Nb3Mn8Rh [P3m1, no. 156] was studied in r²SCAN, where its cohesive energy of the solid equals 4.28 eV/atom, its N(EF) equals 0.74 per eV per atom, its γ_bare equals 20.9 mJ/(mol K²) and its ρ_calc equals 7.90 g/cc.
Within r²SCAN, NbMn3 [R-3m, no. 166] is found to have a cohesive energy of the solid of 3.95 eV/atom, a N(EF) of 0.71 per eV per atom, a γ_bare of 6.72 mJ/(mol K²) and a ρ_calc of 7.38 g/cc.
Within r²SCAN, Nb3Mn8In [Cm, no. 8] is found to have a cohesive energy of the solid of 4.00 eV/atom, a N(EF) of 0.81 per eV per atom, a γ_bare of 23.0 mJ/(mol K²) and a ρ_calc of 7.68 g/cc.
PdZnIn4 [P4/mmm, no. 123] was studied in r²SCAN, where its cohesive energy of the solid equals 2.79 eV/atom, its N(EF) equals 0.35 per eV per atom, its γ_bare equals 4.98 mJ/(mol K²) and its ρ_calc equals 7.82 g/cc.
ZnIn5Ga [C2/c, no. 15] was studied in r²SCAN, where its cohesive energy of the solid equals 2.26 eV/atom, its N(EF) equals 0.40 per eV per atom, its γ_bare equals 6.58 mJ/(mol K²) and its ρ_calc equals 7.01 g/cc.
Yb5Sn3 [I4/mcm, no. 140] was studied in r²SCAN, where its cohesive energy of the solid equals 3.22 eV/atom, its N(EF) equals 1.71 per eV per atom, its γ_bare equals 32.24 mJ/(mol K²), its ρ_calc equals 8.59 g/cc and its formation energy per atom including spin-orbit coupling equals -0.746 eV/atom.
Within r²SCAN, Mg3Ir3Ga2 [Immm] is found to have a cohesive energy of the solid of 4.44 eV/atom, a N(EF) of 0.31 per eV per atom, a γ_bare of 5.76 mJ/(mol K²), a ρ_calc of 10.9 g/cc and a formation energy per atom including spin-orbit coupling of -0.401 eV/atom.
TiNbMn2 [P4/mmm, no. 123] was studied in r²SCAN, where its cohesive energy of the solid equals 4.45 eV/atom, its N(EF) equals 0.51 per eV per atom, its γ_bare equals 4.80 mJ/(mol K²) and its ρ_calc equals 7.58 g/cc.
Within r²SCAN, VW2Al [Ama2, no. 40] is found to have a cohesive energy of the solid of 6.21 eV/atom, a N(EF) of 0.42 per eV per atom, a γ_bare of 3.96 mJ/(mol K²), a ρ_calc of 12.53 g/cc and a formation energy per atom including spin-orbit coupling of -0.152 eV/atom.
BaBi2F11 [Ibam, no. 72] was studied in r²SCAN, where its cohesive energy of the solid equals 3.69 eV/atom, its N(EF) equals 0.25 per eV per atom, its γ_bare equals 8.1 mJ/(mol K²), its ρ_calc equals 4.88 g/cc and its formation energy per atom including spin-orbit coupling equals -2.452 eV/atom.
Ba2Ni2CuN2 [Cmce] was studied in r²SCAN, where its cohesive energy of the solid equals 4.29 eV/atom, its N(EF) equals 0.30 per eV per atom, its γ_bare equals 5.04 mJ/(mol K²) and its ρ_calc equals 5.83 g/cc.
Within r²SCAN, V6ZnAl5 [Immm] is found to have a cohesive energy of the solid of 4.26 eV/atom, a N(EF) of 0.26 per eV per atom, a γ_bare of 7.4 mJ/(mol K²) and a ρ_calc of 4.81 g/cc.
TiWMn2 [P4/mmm] was studied in r²SCAN, where its cohesive energy of the solid equals 4.83 eV/atom, its N(EF) equals 0.24 per eV per atom, its γ_bare equals 2.28 mJ/(mol K²), its ρ_calc equals 10.84 g/cc and its formation energy per atom including spin-orbit coupling equals -0.049 eV/atom.
MgIn2Sn [P4/mmm] was studied in r²SCAN, where its cohesive energy of the solid equals 2.46 eV/atom, its N(EF) equals 0.45 per eV per atom, its γ_bare equals 4.28 mJ/(mol K²), its ρ_calc equals 6.26 g/cc and its formation energy per atom including spin-orbit coupling equals -0.019 eV/atom.
Rh5ZnIn4 [P4/mmm, no. 123] was studied in r²SCAN, where its cohesive energy of the solid equals 4.34 eV/atom, its N(EF) equals 0.24 per eV per atom, its γ_bare equals 5.6 mJ/(mol K²) and its ρ_calc equals 10.92 g/cc.
Within r²SCAN+rVV10, CePo2 [P4/nmm, no. 129] is found to have a cohesive energy of the solid of 4.31 eV/atom, a N(EF) of 0.24 per eV per atom, a γ_bare of 1.71 mJ/(mol K²), a ρ_calc of 9.10 g/cc and a formation energy per atom including spin-orbit coupling of -1.139 eV/atom.